## monolayer ZrSe3 on Mg(0001)
r²SCAN+rVV10 results
remark: the sheet didn't stay whole
unrelaxed work of separation: 1.28 J/m²
spacing: 2.51 Å
work function of the contact: 3.86 eV
change of vacuum level on adding the sheet: 1.03 eV

## In (101)/antimonene monolayer contact
r²SCAN+rVV10 results
unrelaxed work of separation: 0.481 J/m²
spacing: 3.03 Å
work function of the contact: 3.90 eV
change of vacuum level on adding the sheet: 0.129 eV

## TaN (110)/MoSSe monolayer (S side down) contact
r²SCAN+rVV10 results
unrelaxed work of separation: 1.828 J/m²
spacing: 2.469 Å
work function of the contact: 4.332 eV
change of vacuum level on adding the sheet: -0.031 eV

## MoSi2 (110)/GeS monolayer contact
r²SCAN+rVV10 results
remark: the sheet didn't stay whole
unrelaxed work of separation: 1.40 J/m²
spacing: 2.49 Å
work function of the contact: 4.15 eV
change of vacuum level on adding the sheet: 0.101 eV

## TaS2/PtS2 monolayer contact
r²SCAN+rVV10 results
unrelaxed work of separation: 0.280 J/m²
spacing: 3.242 Å
work function of the contact: 6.132 eV
change of vacuum level on adding the sheet: -0.176 eV

## ZrC (100)/PtSe2 monolayer contact
r²SCAN+rVV10 results
unrelaxed work of separation: 0.818 J/m²
spacing: 2.885 Å
work function of the contact: 3.881 eV
change of vacuum level on adding the sheet: 0.666 eV

## Cr (110)/SnSe monolayer contact
r²SCAN+rVV10 results
remark: the sheet didn't stay whole
unrelaxed work of separation: 4.260 J/m²
work function of the contact: 5.012 eV
change of vacuum level on adding the sheet: 0.343 eV

## monolayer ZrS2 on NiAl(110)
r²SCAN+rVV10 results
unrelaxed work of separation: 0.897 J/m²
spacing: 2.24 Å
work function of the contact: 4.90 eV
change of vacuum level on adding the sheet: 0.273 eV

## TaS2/PdSe2 monolayer contact
r²SCAN+rVV10 results
unrelaxed work of separation: 0.316 J/m²
spacing: 3.01 Å
work function of the contact: 6.12 eV
change of vacuum level on adding the sheet: -0.583 eV

## monolayer GaTe on MoSi2(110)
r²SCAN+rVV10 results
unrelaxed work of separation: 0.787 J/m²
spacing: 2.786 Å
work function of the contact: 4.152 eV
change of vacuum level on adding the sheet: -0.196 eV

## MoSi2 (110)/ZrSe2 monolayer contact
r²SCAN+rVV10 results
unrelaxed work of separation: 0.904 J/m²
spacing: 2.711 Å
work function of the contact: 4.097 eV
change of vacuum level on adding the sheet: 0.970 eV

## TaSe2/Bi2Te3 monolayer contact
r²SCAN+rVV10 results
unrelaxed work of separation: 0.272 J/m²
spacing: 3.42 Å
work function of the contact: 5.62 eV
change of vacuum level on adding the sheet: -0.273 eV

## ZrSiTe/Bi2Se3 monolayer contact
r²SCAN+rVV10 results
unrelaxed work of separation: 0.260 J/m²
spacing: 3.45 Å
work function of the contact: 4.92 eV
change of vacuum level on adding the sheet: 0.120 eV

## VN (100)/α-In2Se3 monolayer (tetrahedral In down) contact
r²SCAN+rVV10 results
unrelaxed work of separation: 0.425 J/m²
spacing: 3.10 Å
work function of the contact: 3.80 eV
change of vacuum level on adding the sheet: 1.58 eV

## Y (0001)/MoSe2 monolayer contact
r²SCAN+rVV10 results
unrelaxed work of separation: 1.98 J/m²
spacing: 2.39 Å
work function of the contact: 3.34 eV
change of vacuum level on adding the sheet: 1.20 eV

## 1T-TaSe2/PdSe2 monolayer contact
r²SCAN+rVV10 results
unrelaxed work of separation: 0.289 J/m²
spacing: 3.136 Å
work function of the contact: 4.847 eV